Crystal	Space group	Case	Theory	Remark	Result
Ba2IrPdIn4	Amm2	-	r²SCAN	-	hyperbolic window width 0.00 eV; mean ε2 over 800–2500 nm (interband only, no Drude term) 34
Zr3Ni2Pd2Sb4	Pm	-	r2SCAN with spin–orbit coupling	The undoped crystal's own electrons and holes change the coefficient by 10 μV/K or more up to 10²¹ per cm³ at 300 K, up to 10²¹ at 600 K and up to 10²¹ at 900 K, and the second set's often at heavier doping and lower temperature too. Those values, of which some even have their sign reversed, hang on the overlap, and on giving electrons and holes the same relaxation time. HSE06 gives these bands no gap	Seebeck coefficient at zero doping and T = 300 K -23 μV/K; Seebeck coefficient at zero doping and T = 600 K -30 μV/K; Seebeck coefficient at zero doping and T = 900 K -34 μV/K
In3AsTe3 (010) surface	Cm	atoms: as cut	HSE06, as a correction to r2SCAN+rVV10	-	surface HSE06 ionisation potential (IP) 4.68 eV; surface EA (HSE06) 4.23 eV
Ba2Pt5Ge4	Cmce	-	r²SCAN	-	avg. Bader charge (Ba) 1.36 e; avg. Bader charge (Pt) -0.81 e; avg. Bader charge (Ge) 0.34 e
L10 MnPt(110) on a rhombohedral RbHoSe2(0001) substrate	-	-	r2SCAN+rVV10 with HSE06 band edges	this method failed a lab check: a barrier's change between two metals on one substrate; 4f levels left out	barrier height ΦBn 2.52 eV; barrier height ΦBp 0.0489 eV
NaCaBe2(BO3)2F	Cc	-	r²SCAN	-	bulk modulus K 80 GPa
LaPdGa3	I4mm	-	r²SCAN	-	hyperbolic window width 0.00 eV; mean ε2 over 800–2500 nm (interband only, no Drude term) 41
SrMn2F6 (10-11) surface	P-31m	3.5 Å thick film	r²SCAN	-	E_vac − E_VBM 5.0 eV